Ba2TiOF6 in Cc, #9, free holes by HSE06 with spin–orbit coupling -> peak τ-scaled power factor σS²/τ at room temperature 13 ×10¹⁰ W/(m K² s), peak τ-scaled power factor σS²/τ at 600 K 12 ×10¹⁰ W/(m K² s), peak τ-scaled power factor σS²/τ at 900 K 11 ×10¹⁰ W/(m K² s)
MgCN2 in R-3m, holes by r2SCAN with spin–orbit coupling -> peak τ-scaled power factor σS²/τ at room temperature 15 ×10¹⁰ W/(m K² s), peak τ-scaled power factor σS²/τ at 600 K 43 ×10¹⁰ W/(m K² s), peak τ-scaled power factor σS²/τ at 900 K 71 ×10¹⁰ W/(m K² s)
AgGaTeSe in I212121, #24, free holes by HSE06 with spin–orbit coupling -> (S²σ/τ)_max at room temperature subject to abs(S) ≥ 100 μV/K 5.9 ×10¹⁰ W/(m K² s)
cubic cesium potassium antimonide, mobile electrons by r2SCAN with spin–orbit coupling -> peak τ-scaled power factor σS²/τ at room temperature 10 ×10¹⁰ W/(m K² s), peak τ-scaled power factor σS²/τ at 600 K 28 ×10¹⁰ W/(m K² s), peak τ-scaled power factor σS²/τ at 900 K 50 ×10¹⁰ W/(m K² s)